{"compound": "Ca2Zn2Ge", "space_group": "C2/m", "method": "DFT-r2SCAN", "Ge-site V_zz [×10²¹ V/m²]": -6.92, "asymmetry parameter of the electric field gradient at Ge": 0.93, "Ge quadrupolar coupling constant C_Q (absolute value) [MHz]": 32.8, "highest pure quadrupole resonance frequency of germanium [MHz]": 5.06}
{"compound": "alpha-AgGaO2", "space_group": "R-3m", "method": "DFT-r2SCAN", "Ag-site V_zz [×10²¹ V/m²]": -17.7, "asymmetry parameter of the electric field gradient at Ag": 0.00, "Ga-site V_zz [×10²¹ V/m²]": 3.12, "asymmetry parameter of the electric field gradient at Ga": 0.00, "Ga quadrupolar coupling constant C_Q (absolute value) [MHz]": 12.9, "highest pure quadrupole resonance frequency of gallium [MHz]": 6.45}
{"compound": "Sc4Sn3", "space_group": "I-43d, #220", "method": "DFT-r2SCAN", "Sc-site V_zz [×10²¹ V/m²]": 0.07, "asymmetry parameter of the electric field gradient at Sc": 0.00, "Sc quadrupolar coupling constant C_Q (absolute value) [MHz]": 0.389, "highest pure quadrupole resonance frequency of scandium [MHz]": 0.083, "Sn-site V_zz [×10²¹ V/m²]": 5.62, "asymmetry parameter of the electric field gradient at Sn": 0.00}
{"compound": "C8H12Cl2O4", "space_group": "P2_1/c, #14", "method": "r²SCAN+rVV10", "Cl-site V_zz [×10²¹ V/m²]": 36.4, "asymmetry parameter of the electric field gradient at Cl": 0.01, "Cl quadrupolar coupling constant C_Q (absolute value) [MHz]": 71.9, "highest pure quadrupole resonance frequency of chlorine [MHz]": 35.9}
{"compound": "LaW2Ge2C", "space_group": "P4/mmm, #123", "method": "DFT-r2SCAN", "Ge-site V_zz [×10²¹ V/m²]": 5.84, "asymmetry parameter of the electric field gradient at Ge": 0.00, "Ge quadrupolar coupling constant C_Q (absolute value) [MHz]": 27.7, "highest pure quadrupole resonance frequency of germanium [MHz]": 4.61, "C-site V_zz [×10²¹ V/m²]": 2.67, "asymmetry parameter of the electric field gradient at C": 0.00}
{"compound": "CsCoHfS3", "space_group": "P2_1/m, #11", "method": "DFT-r2SCAN", "Cs-site V_zz [×10²¹ V/m²]": -10.6, "asymmetry parameter of the electric field gradient at Cs": 0.55, "Cs quadrupolar coupling constant C_Q (absolute value) [MHz]": 0.876, "highest pure quadrupole resonance frequency of cesium [MHz]": 0.182, "Co-site V_zz [×10²¹ V/m²]": 1.85, "asymmetry parameter of the electric field gradient at Co": 0.41}
{"compound": "TlBa2PaO6", "space_group": "C2/m, #12", "method": "DFT-r2SCAN", "Tl-site V_zz [×10²¹ V/m²]": -3.29, "asymmetry parameter of the electric field gradient at Tl": 0.09, "Ba-site V_zz [×10²¹ V/m²]": -6.72, "asymmetry parameter of the electric field gradient at Ba": 0.61, "Ba quadrupolar coupling constant C_Q (absolute value) [MHz]": 38.4, "highest pure quadrupole resonance frequency of barium [MHz]": 20.3}
{"compound": "CaHf2ZrN4", "space_group": "Imma, #74", "method": "DFT-r2SCAN", "Ca-site V_zz [×10²¹ V/m²]": 1.05, "asymmetry parameter of the electric field gradient at Ca": 0.10, "Ca quadrupolar coupling constant C_Q (absolute value) [MHz]": 1.03, "highest pure quadrupole resonance frequency of calcium [MHz]": 0.221, "Zr-site V_zz [×10²¹ V/m²]": 1.40, "asymmetry parameter of the electric field gradient at Zr": 0.54}
{"compound": "MnTi2GeO6", "space_group": "R3, #146", "method": "r²SCAN+U", "Mn-site V_zz [×10²¹ V/m²]": -0.31, "asymmetry parameter of the electric field gradient at Mn": 0.01, "Mn quadrupolar coupling constant C_Q (absolute value) [MHz]": 2.51, "highest pure quadrupole resonance frequency of manganese [MHz]": 0.753, "Ge-site V_zz [×10²¹ V/m²]": -3.10, "asymmetry parameter of the electric field gradient at Ge": 0.00}
{"compound": "La3Ni2Sn3", "space_group": "Cmcm, #63", "method": "DFT-r2SCAN", "Ni-site V_zz [×10²¹ V/m²]": 1.90, "asymmetry parameter of the electric field gradient at Ni": 0.40, "Ni quadrupolar coupling constant C_Q (absolute value) [MHz]": 7.45, "highest pure quadrupole resonance frequency of nickel [MHz]": 3.83}
{"compound": "CsY(CO3)2", "space_group": "C2/c", "method": "DFT-r2SCAN", "C-site V_zz [×10²¹ V/m²]": 2.81, "asymmetry parameter of the electric field gradient at C": 0.20}
{"compound": "La3Pt4Al2", "space_group": "C2/m, #12", "method": "DFT-r2SCAN", "Al-site V_zz [×10²¹ V/m²]": 3.04, "asymmetry parameter of the electric field gradient at Al": 0.18, "Al quadrupolar coupling constant C_Q (absolute value) [MHz]": 10.8, "highest pure quadrupole resonance frequency of aluminum [MHz]": 3.21}
{"compound": "CaSn7", "space_group": "Fm-3m, #225", "method": "DFT-r2SCAN", "Ca-site V_zz [×10²¹ V/m²]": 0.00}
{"compound": "Co3RhS6", "space_group": "R-3, #148", "method": "DFT-r2SCAN", "Rh-site V_zz [×10²¹ V/m²]": -4.36, "asymmetry parameter of the electric field gradient at Rh": 0.00, "S-site V_zz [×10²¹ V/m²]": 5.36, "asymmetry parameter of the electric field gradient at S": 0.20, "S quadrupolar coupling constant C_Q (absolute value) [MHz]": 8.99, "highest pure quadrupole resonance frequency of sulfur [MHz]": 4.53}
{"compound": "Ti4NbC4", "space_group": "I4/m", "method": "DFT-r2SCAN", "Ti-site V_zz [×10²¹ V/m²]": 2.50, "asymmetry parameter of the electric field gradient at Ti": 0.42, "Ti quadrupolar coupling constant C_Q (absolute value) [MHz]": 15.0, "highest pure quadrupole resonance frequency of titanium [MHz]": 3.15, "Nb-site V_zz [×10²¹ V/m²]": 23.8, "asymmetry parameter of the electric field gradient at Nb": 0.00}
{"compound": "Ag4TeO5", "space_group": "C2/c", "method": "DFT-r2SCAN", "Te-site V_zz [×10²¹ V/m²]": -9.15, "asymmetry parameter of the electric field gradient at Te": 0.78}
{"compound": "Mo4ZnGaC2", "space_group": "P-6m2, #187", "method": "DFT-r2SCAN", "Zn-site V_zz [×10²¹ V/m²]": -5.80, "asymmetry parameter of the electric field gradient at Zn": 0.00, "Zn quadrupolar coupling constant C_Q (absolute value) [MHz]": 17.1, "highest pure quadrupole resonance frequency of zinc [MHz]": 5.13, "Ga-site V_zz [×10²¹ V/m²]": -12.3, "asymmetry parameter of the electric field gradient at Ga": 0.00}
{"compound": "Y2Pt8B", "space_group": "Amm2", "method": "DFT-r2SCAN", "Y-site V_zz [×10²¹ V/m²]": 3.44, "asymmetry parameter of the electric field gradient at Y": 0.91, "B-site V_zz [×10²¹ V/m²]": 1.44, "asymmetry parameter of the electric field gradient at B": 0.64, "B quadrupolar coupling constant C_Q (absolute value) [MHz]": 1.41, "highest pure quadrupole resonance frequency of boron [MHz]": 0.751}
{"compound": "VNi7Sb2As2", "space_group": "I4/mmm, #139", "method": "DFT-r2SCAN", "V-site V_zz [×10²¹ V/m²]": 2.98, "asymmetry parameter of the electric field gradient at V": 0.00, "V quadrupolar coupling constant C_Q (absolute value) [MHz]": 3.75, "highest pure quadrupole resonance frequency of vanadium [MHz]": 0.803, "Sb-site V_zz [×10²¹ V/m²]": 4.68, "asymmetry parameter of the electric field gradient at Sb": 0.00}
{"compound": "LiP7", "space_group": "I4_1/acd, #142", "method": "DFT-r2SCAN", "Li-site V_zz [×10²¹ V/m²]": -0.112, "asymmetry parameter of the electric field gradient at Li": 0.04, "Li quadrupolar coupling constant C_Q (absolute value) [MHz]": 0.108, "highest pure quadrupole resonance frequency of lithium [MHz]": 0.054}
{"compound": "K2LiCrCl6", "space_group": "P-3m1, #164", "method": "r²SCAN+U+rVV10", "Cl-site V_zz [×10²¹ V/m²]": 10.6, "asymmetry parameter of the electric field gradient at Cl": 0.17, "Cl quadrupolar coupling constant C_Q (absolute value) [MHz]": 21.0, "highest pure quadrupole resonance frequency of chlorine [MHz]": 10.5}
{"compound": "HfTiMnRh", "space_group": "P4mm, #99", "method": "DFT-r2SCAN", "Hf-site V_zz [×10²¹ V/m²]": -1.80, "asymmetry parameter of the electric field gradient at Hf": 0.00, "Hf quadrupolar coupling constant C_Q (absolute value) [MHz]": 146, "highest pure quadrupole resonance frequency of hafnium [MHz]": 31.4, "Ti-site V_zz [×10²¹ V/m²]": -0.11, "asymmetry parameter of the electric field gradient at Ti": 0.00}
{"compound": "Pa3Be2Si4", "space_group": "C2/m, #12", "method": "DFT-r2SCAN", "Be-site V_zz [×10²¹ V/m²]": -0.16, "asymmetry parameter of the electric field gradient at Be": 0.29, "Be quadrupolar coupling constant C_Q (absolute value) [MHz]": 0.209, "highest pure quadrupole resonance frequency of beryllium [MHz]": 0.106}
{"compound": "La2ZrAu3Al4", "space_group": "P-4m2, #115", "method": "DFT-r2SCAN", "La-site V_zz [×10²¹ V/m²]": -7.94, "asymmetry parameter of the electric field gradient at La": 0.99, "La quadrupolar coupling constant C_Q (absolute value) [MHz]": 39.5, "highest pure quadrupole resonance frequency of lanthanum [MHz]": 7.58, "Zr-site V_zz [×10²¹ V/m²]": -1.54, "asymmetry parameter of the electric field gradient at Zr": 0.00}
{"compound": "LaRu2Zn2C", "space_group": "P4/mmm, #123", "method": "DFT-r2SCAN", "La-site V_zz [×10²¹ V/m²]": -14.4, "asymmetry parameter of the electric field gradient at La": 0.00, "La quadrupolar coupling constant C_Q (absolute value) [MHz]": 71.7, "highest pure quadrupole resonance frequency of lanthanum [MHz]": 15.4, "Ru-site V_zz [×10²¹ V/m²]": 8.80, "asymmetry parameter of the electric field gradient at Ru": 0.43}
{"compound": "ScNiP", "space_group": "Pnma, #62", "method": "DFT-r2SCAN", "Sc-site V_zz [×10²¹ V/m²]": -1.15, "asymmetry parameter of the electric field gradient at Sc": 0.72, "Sc quadrupolar coupling constant C_Q (absolute value) [MHz]": 6.14, "highest pure quadrupole resonance frequency of scandium [MHz]": 1.24, "Ni-site V_zz [×10²¹ V/m²]": 1.47, "asymmetry parameter of the electric field gradient at Ni": 0.38}
{"compound": "LaBi2O4I", "space_group": "P4/mmm, #123", "method": "DFT-r2SCAN", "I-site V_zz [×10²¹ V/m²]": 7.61, "asymmetry parameter of the electric field gradient at I": 0.00, "I quadrupolar coupling constant C_Q (absolute value) [MHz]": 127, "highest pure quadrupole resonance frequency of iodine [MHz]": 38.0}
{"compound": "AgTa(AsO4)2", "space_group": "P-3m1, #164", "method": "DFT-r2SCAN", "Ag-site V_zz [×10²¹ V/m²]": -2.32, "asymmetry parameter of the electric field gradient at Ag": 0.00, "Ta-site V_zz [×10²¹ V/m²]": 1.39, "asymmetry parameter of the electric field gradient at Ta": 0.00, "Ta quadrupolar coupling constant C_Q (absolute value) [MHz]": 107, "highest pure quadrupole resonance frequency of tantalum [MHz]": 22.9}
{"compound": "Sc4MgNi", "space_group": "F-43m, #216", "method": "DFT-r2SCAN", "Mg-site V_zz [×10²¹ V/m²]": -0.25, "asymmetry parameter of the electric field gradient at Mg": 0.00, "Mg quadrupolar coupling constant C_Q (absolute value) [MHz]": 1.20, "highest pure quadrupole resonance frequency of magnesium [MHz]": 0.360, "Ni-site V_zz [×10²¹ V/m²]": 8.07, "asymmetry parameter of the electric field gradient at Ni": 0.00}
{"compound": "C15H17AgN2O2S", "space_group": "P-1, #2", "method": "r²SCAN+rVV10", "S-site V_zz [×10²¹ V/m²]": 2.01, "asymmetry parameter of the electric field gradient at S": 0.31, "S quadrupolar coupling constant C_Q (absolute value) [MHz]": 3.37, "highest pure quadrupole resonance frequency of sulfur [MHz]": 1.71}
{"compound": "HoMoO4F", "space_group": "P2_1/c, #14", "method": "DFT-r2SCAN", "Mo-site V_zz [×10²¹ V/m²]": 5.70, "asymmetry parameter of the electric field gradient at Mo": 0.76, "Mo quadrupolar coupling constant C_Q (absolute value) [MHz]": 3.03, "highest pure quadrupole resonance frequency of molybdenum [MHz]": 0.835, "F-site V_zz [×10²¹ V/m²]": -2.78, "asymmetry parameter of the electric field gradient at F": 0.73}
{"compound": "Hf5O2N5", "space_group": "C2/m, #12", "method": "DFT-r2SCAN", "O-site V_zz [×10²¹ V/m²]": -2.46, "asymmetry parameter of the electric field gradient at O": 0.62, "O quadrupolar coupling constant C_Q (absolute value) [MHz]": 1.52, "highest pure quadrupole resonance frequency of oxygen [MHz]": 0.429}